{"compound": "orthorhombic Cr3Zn", "space_group": "Cmmm, No. 65", "method": "HSE06", "unit cell volume (Z = 2) [Å³]": 93.92}
{"compound": "cubic V6WGe", "space_group": "Pm-3, No. 200", "method": "r2SCAN", "unit cell volume [Å³]": 109.7, "number of atoms in the cell": 8, "volume per atom [Å³]": 13.71}
{"compound": "tetragonal MgLa2TlN", "space_group": "P4/mmm, No. 123", "method": "PET-OMat-S (machine-learned potential)", "unit cell volume [Å³]": 120.8, "number of atoms in the cell": 5}
{"compound": "orthorhombic Ti2VPd3Ge3", "space_group": "Amm2, No. 38", "method": "HSE06", "remark": "not the ground state; doubtful", "unit cell volume (18 atoms) [Å³]": 272.3}
{"compound": "MgRhAu", "space_group": "P4/nmm", "method": "r2SCAN", "unit cell volume (6 atoms) [Å³]": 96.24}
{"compound": "orthorhombic Mn3Cu2Mg3", "space_group": "Immm, No. 71", "method": "PET-OMat-S (machine-learned potential)", "unit cell volume [Å³]": 248.2, "number of formula units Z": 2}
{"compound": "Y3RhAl3Ge2", "space_group": "P-62m", "method": "AM05", "unit cell volume (9 atoms) [Å³]": 172.5}
{"compound": "tetragonal AgAlTe2", "space_group": "I-42d, No. 122", "method": "OFR2", "unit cell volume [Å³]": 478.9, "number of formula units Z": 4, "volume per atom [Å³]": 29.93}